At the r²SCAN+rVV10 level, thallium yttrium bismuth sulfide (Tl3Y2BiS6) [C2/m] shows a ΔE_hull of 0.0 meV per atom, a cohesive energy Ec of 4.39 eV/atom, a ρ of 6.32 g/cm^3 and a formation energy with SOC of -1.258 eV/atom. According to r²SCAN with HSE06 band edges, Sn(Bi) in calcium silver bismuth sulfide (Ca2AgBiS4) [Fmm2] (in the growth regime where the defect forms most readily) has a formation energy in the +1 charge state with the Fermi level at the valence band maximum of -0.18 eV and a formation energy in the -1 charge state with the Fermi level at the valence band maximum of 1.08 eV. At the r²SCAN+rVV10 level, GeTe [Pmmn] shows a NN Ge–Te separation of 2.83 angstrom. According to r²SCAN+rVV10, barium zirconium arsenide (BaZrAs) [P4/nmm] has a second-order elastic constant C11 of 80.1 GPa, a second-order elastic constant C12 of 36.1 GPa, a second-order elastic constant C13 of 9.2 GPa, a second-order elastic constant C33 of 24.3 GPa, a second-order elastic constant C44 of 6.6 GPa and a second-order elastic constant C66 of 34.6 GPa. According to r²SCAN with HSE06 band edges, N(O) in Ba3BO3P [P63/mmc] (in the growth regime where the defect forms most readily) (remark: further charges may be stable) has a formation energy in the 0 charge state with the Fermi level at the valence band maximum of 1.42 eV and a formation energy in the -1 charge state with the Fermi level at the valence band maximum of 2.03 eV. According to r2SCAN, CuRu2(P2O7)2 [P-1] has a 2p-projected electron count per O site in the occupied bands of 4.8 and an O 2p-band center vs. EF (occupied states) of -5.27 eV. Measurements on B2O3 (α, hexagonal, P3121) find a band gap of 9.0 eV. At the r²SCAN + spin-orbit coupling level, B2O3 [P212121] shows a r2SCAN band gap with spin-orbit coupling of 8.94 eV. At the r2SCAN level, BaRhSn3 intermetallic [I4mm] shows an EFG tensor eigenvalue Vzz for Ba of 1.80 ×10²¹ V/m², an asymmetry parameter η of the Ba EFG tensor of 0.00, a magnitude of the Ba quadrupole coupling constant of 10.3 MHz, a highest pure quadrupole resonance frequency of barium of 5.14 MHz, an EFG tensor eigenvalue Vzz for Rh of -0.75 ×10²¹ V/m² and an asymmetry parameter η of the Rh EFG tensor of 0.00. According to r2SCAN, BaGaAl3 intermetallic [I4mm] has a bulk modulus K of 56 GPa. According to r2SCAN, strontium indium phosphide (Sr4InP) [C2/c] has a V/N of 38.0 Å³ per atom. At the r²SCAN+rVV10 level, monolayer MoTe2 on Pd(110) shows an unrelaxed separation energy per unit area of 1.703 J m⁻², an interfacial spacing of 2.224 angstrom and a WF of the contact of 4.798 eV. At the HSE06 level, a random alloy of YNiSb0.486Bi0.514 [F-43m] shows a bandgap calculated with spin–orbit coupling (SOC) of 0.30 eV and a computed Eg bowing factor of 0.01 eV.